LaRu2As2 (P4/nmm, tetragonal)
functional: r2SCAN
La-5d N(EF) per eV per La atom: 0.62
La-4f N(EF) per eV per La atom: 0.10
Ru-4d N(EF) per eV per Ru atom: 0.77
As-4s N(EF) per eV per As atom: 0.048
As-4p N(EF) per eV per As atom: 0.30

Ti10GeBi6 (P-31m)
functional: r2SCAN
Ti-3d N(EF) per eV per Ti atom: 1.00
Ge-4s N(EF) per eV per Ge atom: 0.007
Ge-4p N(EF) per eV per Ge atom: 0.044
Bi-6s N(EF) per eV per Bi atom: 0.006
Bi-6p N(EF) per eV per Bi atom: 0.070

La3Zn4In2 (C2/m, monoclinic)
functional: r2SCAN
La-5d N(EF) per eV per La atom: 1.00
La-4f N(EF) per eV per La atom: 0.076
Zn-3d N(EF) per eV per Zn atom: 0.010
In-5s N(EF) per eV per In atom: 0.011
In-5p N(EF) per eV per In atom: 0.35

Ba5ZnIn2 (Pbam, orthorhombic)
functional: r2SCAN
Ba-5d N(EF) per eV per Ba atom: 0.52
Zn-3d N(EF) per eV per Zn atom: 0.005
In-5s N(EF) per eV per In atom: 0.022
In-5p N(EF) per eV per In atom: 0.62

Y4AsTeSe2 (P2/m)
functional: r2SCAN+rVV10
Y-4d N(EF) per eV per Y atom: 0.65
As-4s N(EF) per eV per As atom: 0.005
As-4p N(EF) per eV per As atom: 0.065
Te-5s N(EF) per eV per Te atom: 0.003
Te-5p N(EF) per eV per Te atom: 0.081
Se-4p N(EF) per eV per Se atom: 0.061

BaCaMgIn (F-43m, cubic)
functional: r2SCAN
Ba-5d N(EF) per eV per Ba atom: 0.72
Ca-3d N(EF) per eV per Ca atom: 0.55
In-5s N(EF) per eV per In atom: 0.029
In-5p N(EF) per eV per In atom: 1.09

Sc3RhInAl2Ge2 (Amm2)
functional: r2SCAN
Ge-4p N(EF) per eV per Ge atom: 0.075

Na2BaVSe4 (I-42m, tetragonal)
functional: r2SCAN+rVV10
Ba-5d N(EF) per eV per Ba atom: 0.062
V-3d N(EF) per eV per V atom: 1.03
Se-4p N(EF) per eV per Se atom: 0.12